At the PET-OMat-S+D3(BJ) (machine-learned potential) level, Br5IK2Th (Cm) shows a frequency of the highest optical mode at Γ in the computed cell of 176.3 1/cm and a formation energy referenced to the P-31m phases of K2ThI6 and K2ThBr6 of 0.239 meV per atom.
At the PET-OMat-S (machine-learned potential) level, Al2Co3Ru (P4mm) shows a frequency of the highest optical mode at Γ in the computed cell of 360.5 1/cm.
At the PBEsol level, γ′-Fe4N (Pm-3m) (remark: doubtful: the result may have an error that comes from the set-up or the analysis) shows a frequency of the highest optical mode at Γ in the computed cell of 703.4 1/cm.
At the PET-OMat-S (machine-learned potential) level, Ga2Te3 (Cc) shows a frequency of the highest optical mode at Γ in the computed cell of 222.3 1/cm.
At the r2SCAN level, CsRbHfCl4Br2 (I-4m2) shows a frequency of the highest optical mode at Γ in the computed cell of 310.7 1/cm.
According to PET-OMat-S (machine-learned potential), AlZn3 (Pm-3m) has a frequency of the highest optical mode at Γ in the computed cell of 238.6 1/cm.
At the r2SCAN level, InPSTe3 (P1) shows a frequency of the highest optical mode at Γ in the computed cell of 516.0 1/cm.
At the r2SCAN level, BeCdGeSO3 (P1) shows a frequency of the highest optical mode at Γ in the computed cell of 878.5 1/cm.
At the r2SCAN level, BaO3Pd (P63/mmc) shows a frequency of the highest optical mode at Γ in the computed cell of 598.0 1/cm.
At the PET-OMat-S+D3(BJ) (machine-learned potential) level, O4SnTi (Cmmm) shows a frequency of the highest optical mode at Γ in the computed cell of 755.4 1/cm.
According to r2SCAN, Mg2RaSe3 (Immm) has a frequency of the highest optical mode at Γ in the computed cell of 288.7 1/cm.
According to HSE06, Pb5S6Sn (C2/m) has a frequency of the highest optical mode at Γ in the computed cell of 237.1 1/cm.
At the PET-MAD-S 1.6+D3(BJ) (machine-learned potential) level, Cl8F4KRb3 (I4/mmm) shows a frequency of the highest optical mode at Γ in the computed cell of 476.2 1/cm and a formation energy referenced to the P4/mmm phases of RbCl2F and KCl2F of 1.176 meV per atom.
At the PET-MAD-S 1.6 (machine-learned potential) level, IrRbS2 (R3m) shows a frequency of the highest optical mode at Γ in the computed cell of 339.0 1/cm.
According to rVV10, As2Sb2Se5Te (Cm) has a frequency of the highest optical mode at Γ in the computed cell of 214.9 1/cm and a formation energy referenced to the C2/m phases of SbAsTe3 and SbAsSe3 of 8.019 meV per atom.
At the HSEsol level, SeZn (P6422) shows a frequency of the highest optical mode at Γ in the computed cell of 240.5 1/cm.
According to PET-OMat-S (machine-learned potential), RuTi2 (I4/mmm) has a frequency of the highest optical mode at Γ in the computed cell of 333.6 1/cm.
At the PET-OMat-S (machine-learned potential) level, GaIn4As4N (Imm2) shows a frequency of the highest optical mode at Γ in the computed cell of 459.5 1/cm.
At the r2SCAN level, AgBiBr5ClFr2 (I4mm) shows a frequency of the highest optical mode at Γ in the computed cell of 206.3 1/cm and a formation energy referenced to the Fm-3m phases of Fr2AgBiCl6 and Fr2AgBiBr6 of 2.459 meV per atom.
At the r2SCAN level, Al3InAsBi3 (Pmm2) shows a frequency of the highest optical mode at Γ in the computed cell of 323.3 1/cm and a formation energy referenced to the Pmm2 phases of Al4AsBi3 and In4AsBi3 of 6.193 meV per atom.